Computed values

With r2SCAN meta-GGA, we obtain for BaAg<sub>5</sub>(10-11) in P6/mmm (outermost layer half a plane of Ag, subsurface Ag and BaAg<sub>2</sub>) a mean tensile surface stress (τ<sub>11</sub> + τ<sub>22</sub>)/2 of 0.7 N/m.
Calculations on Ba<sub>7</sub>BiTe<sub>5</sub> in Cmcm with r²SCAN+rVV10 yield a Ba 5d partial density of states at the Fermi level per eV per Ba atom of 0.26, a Bi 6s partial density of states at the Fermi level per eV per Bi atom of 0.005, a Bi 6p partial density of states at the Fermi level per eV per Bi atom of 0.062, a Te 5s partial density of states at the Fermi level per eV per Te atom of 0.002 and a Te 5p partial density of states at the Fermi level per eV per Te atom of 0.013.
Calculations on Mg2CuZn in P4/mmm with r2SCAN meta-GGA yield a small-sphere absorption in water over the 400–700 nm range of 7.0 μm²/μm³ and a small-sphere absorption in water over the 700–1350 nm range of 1.9 μm²/μm³.
With HSE06 + spin-orbit coupling, we obtain for hole transport in AuGa<sub>5</sub>Te<sub>8</sub> in C2 a S at carrier concentration 1e+18 cm⁻³ and T = 300 K of 368 μV/K, a S at carrier concentration 1e+19 cm⁻³ and T = 300 K of 201 μV/K, a S at carrier concentration 1e+20 cm⁻³ and T = 300 K of 106 μV/K and a S at carrier concentration 1e+21 cm⁻³ and T = 300 K of 29 μV/K.